Calculated properties

Ti(0001) [P6₃/mmc] deposited on Ti₂C(111) [Fd3̄m]
functional: r2SCAN+rVV10
work of separation per unit area: 5.57 J/m^2
shortest interatomic distance across the interface: 2.10 angstrom
contact potential: -0.616 eV

Ru₂CaGeAs (space group I4mm)
functional: r2SCAN
elastic modulus c11: 220 GPa
elastic modulus c12: 86.6 GPa
elastic modulus c13: 72.2 GPa
elastic modulus c33: 150 GPa
elastic modulus c44: 51.7 GPa
elastic modulus c66: 94.3 GPa

crystalline NbAlN₂ gate on a-ZrO₂, interfacial oxygen 4.5 nm⁻²
functional: r2SCAN with HSE06 band edges
remark: a learned potential made the glass; doubtful
Schottky barrier Φ_p: 3.774 eV

Al₄HfC₄ (space group P3̄m1), for T = 600 K
functional: r2SCAN
Λ_median of heat-carrying phonons: 10 nm
median phonon group velocity (heat-carrying modes): 3.4 km/s
median heat-carrier lifetime: 3.7 ps

anti-PbCl2-type Cs₂Se
functional: HSE06
calculated bandgap energy: 2.76 eV

ordered Zr₀.₅Ti₀.₅Rh (space group Cmcm)
functional: r2SCAN
distance between the nearest titanium and rhodium atoms: 2.57 angstrom
distance between the nearest zirconium and rhodium atoms: 2.75 angstrom

InS (space group P6̄m2), n-type carriers
functional: HSE06 with spin–orbit coupling
maximum power factor per unit relaxation time (PF/τ) at 300 K: 1.7 ×10¹⁰ W/(m K² s)

AuCuNiSr (space group Pm), 1/1 SL
functional: PET-OMat-S (machine-learned potential)
enthalpy of formation: -0.24 eV/atom

YGa₂(101̄1) [P6/mmm] deposited on MgAs₄(100) [P4₁2₁2], coincidence cell 2
functional: r2SCAN+rVV10
shortest interatomic distance across the interface: 2.40 angstrom
potential step due to the interface dipole: -0.0944 eV

Zr₂Ni(110) [I4/mcm] deposited on LiBr(100) [Fm3̄m]
functional: r2SCAN+rVV10
remark: this method failed a lab check: work of separation
work of separation per unit area: 0.76 J/m^2

PdIrSi (space group Pnma)
functional: r2SCAN
enthalpy of formation: -0.63 eV/atom

C2HCl5 (space group P21/c)
functional: r2SCAN+D3(BJ)
remark: doubtful
hole effective mass m_h* harmonically averaged over directions: 2.496 m_0

Re2O5(SO4)2 (space group Pba2)
functional: r2SCAN+rVV10
remark: without LO-TO splitting
highest phonon wavenumber at q = 0 (without LO–TO splitting): 1365 1/cm

CoLaSeO₆ (space group P312)
functional: r2SCAN+U
remark: without LO-TO splitting
highest phonon wavenumber at q = 0 (without LO–TO splitting): 738 1/cm

AgCu₅BaP₂ (space group P4/mmm)
functional: r2SCAN
number of 5p electrons per barium atom in filled states: 6.0
occupied Ba 5p band center relative to the Fermi level: -13.87 eV
number of 3d electrons per copper atom in filled states: 9.8
occupied Cu 3d band center relative to the Fermi level: -3.10 eV
number of 4d electrons per silver atom in filled states: 9.9
occupied Ag 4d band center relative to the Fermi level: -5.10 eV

ReCoSr₂O₆ (space group P2₁/c), V_Re[0], 40-atom supercell, referenced to the pure elements
functional: SCAN+rVV10
remark: not the ground state; doubtful: it includes the strain energy of another functional's geometry
energy of formation: 4.64 eV